Computed values

r2SCAN with HSE06 band edges run on Sc2Se2S (space group C2/m), fluorine-for-sulfur substitution (FS), in the growth that favours it most finished: formation energy (EF = Eg/2) = 0.34 eV
PET-MAD-S 1.6 (machine-learned potential) run on WC-type NbN (space group P-6m2), ruthenium-for-niobium substitution (RuNb), 1 in 18 finished: ΔE_sub = 3.47 eV
r2SCAN shifted to the HSE06 gap run on LaRhIrO6 (space group P-31c) finished: theoretical onset energy in excess of the band gap Eg = 0.19 eV, direct absorption edge (α = 10 μm⁻¹) = 1.28 eV, theoretical maximum power conversion efficiency of a 0.5 μm thick solar cell from direct absorption = 25.4 %
r2SCAN with spin–orbit coupling run on SrVF7 (space group P21/m) finished: magnitude of the valence-band spin splitting = 0.00 meV, valence-band spin-splitting strength αv = 0.00 eV Å, conduction-band spin splitting Δc = 0.00 meV, conduction-band spin-splitting constant α = 0.00 eV Å
Boltzmann equation in PET-MAD, on a structure that the potential relaxed and DFT didn't run on Zn2Al2SnAs4Se (space group I-4m2), temperature: 300 finished: off-diagonal share of the lattice thermal conductivity at room temperature in an MLIP-based BTE calculation = 0.64 %, Γ_4ph/Γ_total of heat-carrying modes (300 K, BTE, ML potential) = 13.1 %, MLIP-BTE mean free path Λ50 at 50% thermal conductivity accumulation at room temperature = 147.1 nm, lattice contribution to the a-axis thermal conductivity at room temperature (MLFF + BTE) = 17.79 W/m-K, lattice thermal conductivity along the b axis at room temperature from the Boltzmann transport equation with a machine-learning potential = 17.79 W/m-K, c-axis phonon thermal conductivity κph at room temperature (Boltzmann transport equation, MLFF) = 10.42 W/m-K
DFT (r2SCAN) run on MgRh4Sn6 (space group I-42m) finished: unscreened plasma energy of the conduction electrons = 2.98 eV, lowest unscreened intraband plasma energy over electric-field directions = 2.20 eV, position of the lowest plasmon resonance = 14.98 eV, percentage of solar radiation absorbed by an opaque slab = 52 %, daylight transmission at 10 nm thickness = 23 %, hyperbolic spectral bandwidth Δ(ħω) = 0.00 eV
DFT (r2SCAN) run on Y2Co3Al9 (space group C2/c) finished: yttrium electric field gradient (Vzz) = -1.59 ×10²¹ V/m², quadrupole asymmetry parameter for yttrium = 0.61
r2SCAN+rVV10 run on La8AsP3S4 (space group R-3m) finished: absorption cross section per unit volume of a small sphere in water from 400 to 700 nm = 9.0 μm²/μm³, absorption cross section per unit volume of a small sphere in water from 700 to 1350 nm = 26 μm²/μm³
DFT-PBEsol run on Sc2AlGaN4 (space group Pm), at 10 GPa finished: volume = 11.2 Å³/atom
DFT (r2SCAN) run on PtAsP (space group P21/c) finished: single-crystal elastic constant C44 = 86.2 GPa, single-crystal elastic constant C55 = 67.0 GPa, single-crystal elastic constant C66 = 95.7 GPa, single-crystal elastic constant C15 = 24.8 GPa, single-crystal elastic constant C25 = -8.7 GPa, single-crystal elastic constant C35 = -3.4 GPa
DFT (r2SCAN) run on Pd8Ge2S (space group C2/m) finished: real part of the dielectric function at 633 nm = -0.25, ε″(633 nm) = 20
DD-RSH-CAM run on PdSO4 (space group C2/c), copper in an interstitial position (Cu_i) finished: (2+/+) CTL above the VBM = 2.05 eV, (2+/+) CTL below the CBM = 3.60 eV, (+/0) CTL above the VBM = 3.13 eV, (+/0) CTL below the CBM = 2.52 eV
r2SCAN+U run on SrU(BO3)2 (space group R-3) finished: m(U) = 1.71 Bohr magnetons
r2SCAN+U+rVV10 shifted to the HSE06 gap run on Fr2NaMoBr6 (space group Fm-3m) finished: long-wavelength index of refraction = 1.91, ion-clamped dielectric constant = 3.64, RI at 589 nm = 1.97, νd = 21, direct absorption edge (α = 1 μm⁻¹) = 3.69 eV, theoretical onset energy in excess of the band gap Eg = 0.60 eV
DFT (r2SCAN) run on RuPt8 (space group I4/mmm) finished: magnetization = 0.47 T, spin polarization of the density of states at the Fermi level = 1 %
r2SCAN+D3(BJ) run on MgTe (space group R-3m), -1% uniaxial strain along [11-20] (remark: without LO-TO splitting) finished: highest phonon wavenumber at q = 0 (without LO–TO splitting) = 263 1/cm